In2P2O7 (P21/c) was studied in the Bethe-Salpeter equation (on r2SCAN's bands), where its lowest singlet exciton binding energy from the Bethe–Salpeter equation equals 0.802 eV, its energy of the lowest singlet exciton relative to the lowest triplet equals 1298.8 meV, its oscillator strength of the first bright exciton along its strongest polarization direction equals 6.8 per nm³, its first bright exciton's total oscillator strength equals 2.28 per nm³, its offset above S1 of the lowest singlet exciton that is not optically dark equals 39 meV and its splitting between the lowest singlet and the lowest bright exciton equals 39 meV.
Within the Bethe-Salpeter equation (on r2SCAN's bands), PbAlIO6 (P312) is found to have a lowest singlet exciton binding energy from the Bethe–Salpeter equation of 0.424 eV, an oscillator strength of the first bright exciton along its strongest polarization direction of 2.22 per nm³, a first bright exciton's total oscillator strength of 0.74 per nm³, an offset above S1 of the lowest singlet exciton that is not optically dark of 0.000 meV and a splitting between the lowest singlet and the lowest bright exciton of 0.000 meV.